First-principles data

Q: What does r²SCAN+rVV10 give for lithium indium selenide (Li₅InSe₄) (P2₁/m)?
A: The unit cell volume is 403.4 Å³, the number of formula units Z is 2 and the volume per atom is 20.17 Å³.

Q: What does r²SCAN+D4 give for lutetium iridium telluride (LuIr₃Te₂) (P3̄m1)?
A: The unit cell volume (12 atoms) is 244.8 Å³.

Task: estimate the r²SCAN+rVV10 result for In₂AsP (P4̄m2).
Answer: unit cell volume 107.1 Å³ and number of atoms in the cell 4

Q: What does DFT-LDA give for 1T-vanadium disulfide?
A: The unit cell volume (Z = 1) is 46.52 Å³.

Q: What does r2SCAN meta-GGA give for titanium platinum ruthenium silicide (Ti₂PtRuSi₂) (Pmn2₁)?
A: The unit cell volume (12 atoms) is 175.2 Å³.

Task: estimate the BEEF-vdW result for the Y-Sc-Cu compound Y₂ScCu₃ (P4/mmm).
Answer: unit cell volume (6 atoms) 120.1 Å³

Task: estimate the MACE-MPA-0+D3(BJ) (machine-learned potential) result for hafnium zirconium bromide (HfZrBr₈) (P2).
Answer: unit cell volume 320.0 Å³ and number of atoms in the cell 10

Q: What does PET-MAD-S 1.6 (machine-learned potential) give for tungsten telluride (W₅Te₈) (C2/m)?
A: The unit cell volume is 623.9 Å³ and the number of formula units Z is 2.

Task: estimate the MACE-MPA-0 (machine-learned potential) result for yttrium aluminum oxide (YAl₃O₆) (R3).
Answer: unit cell volume (hexagonal axes, 30 atoms) 296.8 Å³ and volume per atom 9.894 Å³

Q: What does r2SCAN meta-GGA give for the Tb-Cd-Ga compound TbCdGa (P6̄2m)?
A: The unit cell volume is 198.3 Å³ and the number of atoms in the cell is 9.

Task: estimate the DFT (PBEsol) result for Al₄NP₂As (Pm).
Answer: unit cell volume (Z = 1) 143.2 Å³ and volume per atom 17.90 Å³

Q: What does PET-OMat-S (machine-learned potential) give for corundum-type vanadium(III) oxide (R3̄c)?
A: The unit cell volume (hexagonal axes) is 321.7 Å³ and the number of atoms in the cell is 30.

Q: What does r2SCAN meta-GGA give for the Ca-Pd-Cu-Al compound CaPdCuAl (R3m)?
A: The unit cell volume (hexagonal axes, 12 atoms) is 239.6 Å³.

Q: What does BEEF-vdW give for tantalum tungsten arsenide (TaWAs₂) (Imm2)?
A: The unit cell volume is 272.9 Å³ and the number of formula units Z is 4.

Q: What does DFT-LDA give for Sc3In2N5 (Immm)?
A: The unit cell volume is 228.1 Å³ and the number of formula units Z is 2.

Q: What does r2SCAN meta-GGA give for the W-Ru compound WRu₄ (I4/m)?
A: The unit cell volume is 140.3 Å³ and the number of atoms in the cell is 10.

Q: What does HISS give for Ge₅S₂Se₂Te (R3m)?
A: The unit cell volume (hexagonal axes, 30 atoms) is 706.5 Å³.

Q: What does DFT-LDA give for InBN₂ (P3̄m1)?
A: The unit cell volume is 101.5 Å³, the number of atoms in the cell is 8 and the volume per atom is 12.68 Å³.

Task: estimate the r²SCAN+rVV10 result for potassium copper plutonium telluride (K₂Cu₂PuTe₄) (C2/m).
Answer: unit cell volume (Z = 2) 532.6 Å³

Task: estimate the DFT (PBE) result for PbCdH4 (P4/mmm).
Answer: unit cell volume 76.47 Å³ and number of formula units Z 1

Q: What does DFT-LDA give for Ba₃Gd₂P₄S₁₆ (Pbcn)?
A: The unit cell volume is 2323 Å³ and the number of formula units Z is 4.

Task: estimate the DFT (PBEsol) result for molybdenum zirconium titanium silicide (MoZrTi₂Si₄) (Pmmm).
Answer: unit cell volume 120.0 Å³ and number of formula units Z 1

Task: estimate the HSEsol result for La₁₅Mo₈SbO₄₈ (Cm).
Answer: unit cell volume (Z = 2) 2239 Å³ and volume per atom 15.55 Å³

Q: What does r2SCAN meta-GGA give for indium gallium nitride (InGa₂N₃) (P3m1)?
A: The unit cell volume (Z = 1) is 76.81 Å³.